DFT results

Crystal  Space group  Method  Result
tetragonal TbRhSi3  No. 107  DFT-r2SCAN  density ρ 6.82 g/cm³; signed distance to the hull of all other phases (positive above) 8 meV per atom; density of states at the Fermi level 0.29 per eV per atom
orthorhombic CuCr2Se3Br  No. 46  DFT-r2SCAN  density ρ 5.52 g/cm³; E_coh per atom 3.58 eV atom⁻¹